## LuCo2Ge2 (I4/mmm), +3% uniaxial strain along [001], other dimensions held
hybrid DFT (HSE06) results
density of states within about 0.2 eV of the Fermi energy: 0.233 states/eV per atom
energy relative to the unstrained structure: 10.02 meV per atom
σ (uniaxial, tension positive): 6.802 GPa

## KCu2AsO4 (I222)
DFT-PBEsol results
lowest zone-center optical phonon frequency (negative if imaginary): 67.00 cm^-1

## wurtzite-stannite Cu2ZnGeS4, I_S center (site 1 of 3), 1 in 16
DFT (r2SCAN) results
lattice parameter a: 7.469 Å
unit cell dimension b: 6.598 Å
c-axis lattice parameter: 6.248 Å
average nearest-neighbor distance at the 4-coordinate dopant site: 2.702 Å
relative change in volume per atom: 3.849 %

## CaZnO2 (Pnma)
DFT-PBEsol results
conduction-band effective mass: 0.33 mₑ